Computed values

| crystal | symmetry | system | method | remark | result | experiment |
|---|---|---|---|---|---|---|
| Pd5Au2 | C2/c | - | DFT-r2SCAN | - | unsigned on-site spin magnetic moment (Pd, w/ SOC) 0.23 μ_B; total spin moment (SOC included) 1.13 μB per formula unit | - |
| AgRhS2 | P63/mmc | - | DFT-r2SCAN | - | me* (DOS) 1.1 m_0; Nc at 300 K 2.8e+19 cm⁻³; gap to the next-higher conduction band 1.04 eV; effective mass (holes) 1.3 m_0; density of states effective mass of holes 6.5 m_0; valence band effective density of states Nv at 300 K 4.2e+20 cm⁻³ | - |
| orthorhombic Ba₂ZnGa | No. 44 | - | PET-OMat-S (machine-learned potential) | without LO-TO splitting | highest phonon wavenumber at q = 0 (without LO–TO splitting) 151 cm^-1 | - |
| tetragonal SrWO₄ | No. 125 | mobile electrons | HSE06 + SOC | - | maximum S²σ/τ at 300 K 4.7 ×10¹⁰ W/(m K² s); maximum S²σ/τ at 600 K 14 ×10¹⁰ W/(m K² s); maximum S²σ/τ at 900 K 22 ×10¹⁰ W/(m K² s) | - |
| spiroffite-type Co₂Te₃O₈ | - | - | DFT-HSE06 | - | largest unsigned sphere-projected magnetic moment among cobalt sites 2.60 μ_B | - |
| CaZrO3 | R-3 | - | DFT-r2SCAN | - | theoretical density 4.36 g/cm³; signed distance to the hull of all other phases (positive above) 17 meV/atom; atomisation energy per atom 6.84 eV/atom | CaZrO3 (perovskite type, Pnma): density 4.621 g/cm³ (X-ray cell volume) |
| CeCoGe3 | I4mm | - | DFT-r2SCAN | - | density of states at the Fermi level 0.43 per eV per atom | - |
| orthorhombic CaCuZn | No. 74 | - | PET-OMAD-S (machine-learned potential) | - | lowest ω_opt(Γ) (< 0 if imaginary) 90.95 cm^-1 | - |
| Ta3NbFe2 | P4/mmm | - | DFT-r2SCAN | - | density of states at the Fermi level 0.69 per eV per atom | - |
| MgCr2O6 | C2/m | - | DFT-HSE06 | - | largest unsigned sphere-projected magnetic moment among chromium sites 0.82 μ_B; largest unsigned sphere-projected magnetic moment among oxygen sites 0.12 μ_B | - |
| tetragonal SrGaN | No. 129 | -1% uniaxial strain along [100] | DFT-r2SCAN | - | lowest ω_opt(Γ) (< 0 if imaginary) 56.64 cm^-1 | - |
| trigonal AmMg₂FeH₈ | No. 164 | - | DFT-HSE06 | - | theoretical minimum direct energy gap 1.24 eV | - |
| tetragonal ordered Sn₀.₁₂₅Ge₀.₅Si₀.₃₇₅ | No. 121 | temperature: 300 | DFT-r2SCAN | - | c-axis lattice thermal conductivity at 300 K from the Boltzmann transport equation with r2SCAN 32.45 W m-1 K-1 | - |
| tetragonal FrInPb | No. 129 | - | DFT-r2SCAN | - | imaginary part of the interband dielectric function at 3 eV 12; imaginary part of the interband dielectric function at 5 eV 2.7 | - |
| orthorhombic AuAlSe₂(010) surface | No. 72 | terminated by Se over AuAl, from the bulk band edges | DFT-HSE06 | - | E_vac − E_VBM 5.24 eV | - |
| monoclinic Rb₃Ba₂UO₆ | No. 12 | - | DFT-HSE06 | - | theoretical minimum direct energy gap 3.25 eV | - |
| triclinic Sr₆Ta₂O₁₁ | No. 1 | - | DFT-r2SCAN | - | band gap Eg neglecting spin-orbit coupling (r2SCAN) 4.28 eV | - |
| tetragonal TbPd₂Ge₂ | No. 139 | - | DFT-r2SCAN | - | incompressibility 125 GPa | - |
| monoclinic IrBi₂ | No. 14 | holes | HSE06 + SOC | - | Seebeck coefficient α for a doping density of 1e+18/cm³ at 300 K 69 μV/K; Seebeck coefficient α for a doping density of 1e+19/cm³ at 300 K 250 μV/K; Seebeck coefficient α for a doping density of 1e+20/cm³ at 300 K 133 μV/K; Seebeck coefficient α for a doping density of 1e+21/cm³ at 300 K 54 μV/K | - |
| orthorhombic C₆H₈FNO₂ | No. 19 | - | r2SCAN+rVV10 | - | heat of formation -0.31 eV/atom | - |
| tetragonal Ti₃B₂ | No. 127 | - | DFT-HSE06 | - | mean atomic volume 11.6 Å3/atom | - |
| monoclinic La₃BiO₃ | No. 12 | - | DFT-r2SCAN | - | Froehlich coupling parameter of the electron polaron 1.55; electron polaron stabilization energy 60 meV; electron polaron mass 1.3 m_0; hole Fröhlich coupling constant 1.41; hole-polaron binding energy Eb 56 meV; hole-polaron mass m_pol 0.58 m_0 | - |
| monoclinic BaBeNpS₄ | No. 11 | - | DFT-r2SCAN | - | b-axis electron effective mass 6.2 m_0; effective mass of electrons at an angle of 21° to [101̄] 26 m_0 | - |
| RuGa on AlGaN2(0001) | - | - | DFT-r2SCAN | - | interfacial energy 1.88 J/m2 | - |